crystal & space group & method & result \\
\hline
Na5U2Cl12 & P-1 & r2SCAN+U & unit cell volume (19 atoms) 475.2 Å³ \\
AsGa3P2 & P3m1, #156 & GFN1-xTB (tight binding) & unit cell volume 137.9 Å³; number of formula units Z 1 \\
CuKO & Ibca, #73 & HSE06 hybrid DFT & unit cell volume 954.2 Å³; number of atoms in the cell 48; volume per atom 19.88 Å³ \\
Ag2Ge2Nd & I4/mmm, #139 & r2SCAN meta-GGA & unit cell volume (Z = 2) 203.0 Å³ \\